Simulation summary

PdAu6Sn in Amm2 was studied in r²SCAN, where its intraband plasma frequency equals 5.76 eV, its √⟨v_F²⟩ equals 8.07 ×10⁵ m/s, its bulk resistivity × electron mean free path equals 13.0 ×10⁻¹⁶ Ω m², its smallest intraband plasma frequency equals 5.02 eV, its ħω_p (max) equals 6.65 eV and its resistivity scaling figure of merit ρλ for the best axis equals 10.1 ×10⁻¹⁶ Ω m².

monoclinic Pt8Cu2In in C2/m was studied in r²SCAN, where its intraband plasma frequency equals 3.32 eV, its √⟨v_F²⟩ equals 3.04 ×10⁵ m/s, its bulk resistivity × electron mean free path equals 16.4 ×10⁻¹⁶ Ω m², its smallest intraband plasma frequency equals 3.16 eV, its ħω_p (max) equals 3.56 eV and its resistivity scaling figure of merit ρλ for the best axis equals 14.8 ×10⁻¹⁶ Ω m².

Within r²SCAN, Hf3Mn2In in P4/mmm is found to have an intraband plasma frequency of 2.85 eV, a √⟨v_F²⟩ of 4.07 ×10⁵ m/s, a bulk resistivity × electron mean free path of 27.5 ×10⁻¹⁶ Ω m², a smallest intraband plasma frequency of 1.68 eV, a ħω_p (max) of 3.28 eV and a resistivity scaling figure of merit ρλ for the best axis of 20.5 ×10⁻¹⁶ Ω m².

Hf8MnCo2 in C2/m was studied in r²SCAN, where its intraband plasma frequency equals 2.54 eV, its √⟨v_F²⟩ equals 2.49 ×10⁵ m/s, its bulk resistivity × electron mean free path equals 21.0 ×10⁻¹⁶ Ω m², its smallest intraband plasma frequency equals 2.29 eV, its ħω_p (max) equals 2.88 eV and its resistivity scaling figure of merit ρλ for the best axis equals 18.4 ×10⁻¹⁶ Ω m².

SnGeS2 in Pmm2 was studied in r²SCAN, where its intraband plasma frequency equals 0.75 eV, its √⟨v_F²⟩ equals 4.91 ×10⁵ m/s, its bulk resistivity × electron mean free path equals 435 ×10⁻¹⁶ Ω m², its smallest intraband plasma frequency equals 0.65 eV, its ħω_p (max) equals 0.89 eV and its resistivity scaling figure of merit ρλ for the best axis equals 336 ×10⁻¹⁶ Ω m².

Ca2Pt3AuSi4 in P-4m2 was studied in r²SCAN, where its intraband plasma frequency equals 4.99 eV, its √⟨v_F²⟩ equals 6.84 ×10⁵ m/s, its bulk resistivity × electron mean free path equals 14.0 ×10⁻¹⁶ Ω m², its smallest intraband plasma frequency equals 2.64 eV, its ħω_p (max) equals 5.82 eV and its resistivity scaling figure of merit ρλ for the best axis equals 10.3 ×10⁻¹⁶ Ω m².

tetragonal Ir2PdZn9 in P4/mmm was studied in r²SCAN, where its intraband plasma frequency equals 5.66 eV, its √⟨v_F²⟩ equals 7.06 ×10⁵ m/s, its bulk resistivity × electron mean free path equals 11.5 ×10⁻¹⁶ Ω m², its smallest intraband plasma frequency equals 4.74 eV, its ħω_p (max) equals 6.07 eV and its resistivity scaling figure of merit ρλ for the best axis equals 10.2 ×10⁻¹⁶ Ω m².

Within r²SCAN, rhombohedral Ba2RhIrZn6 in R-3m is found to have an intraband plasma frequency of 3.01 eV, a √⟨v_F²⟩ of 3.95 ×10⁵ m/s, a bulk resistivity × electron mean free path of 24.7 ×10⁻¹⁶ Ω m², a smallest intraband plasma frequency of 2.89 eV, a ħω_p (max) of 3.25 eV and a resistivity scaling figure of merit ρλ for the best axis of 21.7 ×10⁻¹⁶ Ω m².

orthorhombic Hf3Co2Rh in Cmmm was studied in r²SCAN, where its intraband plasma frequency equals 4.26 eV, its √⟨v_F²⟩ equals 4.86 ×10⁵ m/s, its bulk resistivity × electron mean free path equals 13.7 ×10⁻¹⁶ Ω m², its smallest intraband plasma frequency equals 3.46 eV, its ħω_p (max) equals 5.07 eV and its resistivity scaling figure of merit ρλ for the best axis equals 10.1 ×10⁻¹⁶ Ω m².

tetragonal Ni5SiBi in P4/mmm was studied in r²SCAN, where its intraband plasma frequency equals 3.63 eV, its √⟨v_F²⟩ equals 3.59 ×10⁵ m/s, its bulk resistivity × electron mean free path equals 14.4 ×10⁻¹⁶ Ω m², its smallest intraband plasma frequency equals 3.58 eV, its ħω_p (max) equals 3.66 eV and its resistivity scaling figure of merit ρλ for the best axis equals 13.9 ×10⁻¹⁶ Ω m².

tetragonal UNpSbN2 in I4mm was studied in r²SCAN, where its intraband plasma frequency equals 0.58 eV, its √⟨v_F²⟩ equals 1.88 ×10⁵ m/s, its bulk resistivity × electron mean free path equals 311 ×10⁻¹⁶ Ω m², its smallest intraband plasma frequency equals 0.16 eV, its ħω_p (max) equals 0.70 eV and its resistivity scaling figure of merit ρλ for the best axis equals 214 ×10⁻¹⁶ Ω m².

tetragonal Tl2SnTe5 in I4/mcm was studied in r²SCAN+rVV10, where its intraband plasma frequency equals 0.28 eV, its √⟨v_F²⟩ equals 2.57 ×10⁵ m/s, its smallest intraband plasma frequency equals 0.25 eV and its ħω_p (max) equals 0.33 eV.